Simulation summary

monoclinic NaAlSnTe2Se2 (space group C2, No. 5)
functional: SCAN
cell volume (Z = 2): 461.4 Å³

wolframite-type manganese molybdate
functional: r²SCAN0
cell volume (12 atoms): 135.5 Å³
volume per atom: 11.29 Å³

CsLiCoS2 (space group P21/c)
functional: DFT (r2SCAN)
cell volume (Z = 4): 459.2 Å³

La3AsO (space group Pm-3m)
functional: r²SCAN+rVV10
cell volume: 118.7 Å³
number of atoms in the cell: 5
volume per atom: 23.74 Å³

orthorhombic Y2Pt2In (space group Immm, No. 71)
functional: DFT-PBEsol
cell volume (Z = 2): 213.9 Å³

monoclinic CoP2O6 (cobalt metaphosphate) (space group C2/c, No. 15)
functional: r²SCAN+U
cell volume: 858.2 Å³
number of atoms in the cell: 72

hexagonal Mg3Rh2PtZn3 (space group P-62m, No. 189)
functional: DFT (r2SCAN)
cell volume: 137.1 Å³
number of formula units Z: 1
volume per atom: 15.23 Å³

cubic SrMg3Cd12Te16 (space group I-43m, No. 217)
functional: HSEsol
cell volume (64 atoms): 2216 Å³